DFT (PBE) gives wurtzite AsIn in P6₃mc a unit cell volume (Z = 2) of 117.9 Å³.
optB88-vdW gives Mo₄S₃Se₂Te₃ in P3m1 a unit cell volume of 267.5 Å³ and a number of formula units Z of 1.
DFT (r2SCAN) predicts that NbTaW₂ in F4̄3m has a unit cell volume of 268.7 Å³, a number of formula units Z of 4 and a volume per atom of 16.79 Å³.
HSE06+D3 gives Sb₂Se₃ in Pnma a unit cell volume (Z = 4) of 513.0 Å³.
DFT (r2SCAN) predicts that Ag₂CuF₄ in Cmce has a unit cell volume (28 atoms) of 382.2 Å³ and a volume per atom of 13.65 Å³.
DFT (r2SCAN) predicts that AcO₆Rh₂ in P3̄1m has a unit cell volume (9 atoms) of 125.5 Å³ and a volume per atom of 13.94 Å³.
DFT (r2SCAN) gives CsCl-type CuZr a unit cell volume (2 atoms) of 34.73 Å³.
vdW-DF2 gives CuAl2O4 in Fd-3m a unit cell volume (56 atoms) of 566.7 Å³ and a volume per atom of 10.12 Å³.